First-principles data

With HSE06 + SOC, we obtain for p-type conduction in YLaS2F2 (P4mm, no. 99) a maximum PF/τ at 300 K of 10 ×10¹⁰ W/(m K² s), a maximum PF/τ at 600 K of 33 ×10¹⁰ W/(m K² s) and a maximum PF/τ at 900 K of 57 ×10¹⁰ W/(m K² s).